First-principles data

Task: estimate the DFT (LDA) result for CsPbGaCl6 [P312].
Answer: volume 32 Å³/atom

Task: estimate the r²SCAN+D3(BJ) result for La2Al3Ge [Pmm2, orthorhombic].
Answer: volume 24 Å³/atom

Q: What does DFT-HSE06 give for Cd3Be3Se2Te4 [Cm]?
A: The volume is 26 Å³/atom.

Q: What does DFT-r2SCAN give for Ca3AgAu4 [P4/mmm, tetragonal]?
A: The volume is 22 Å³/atom.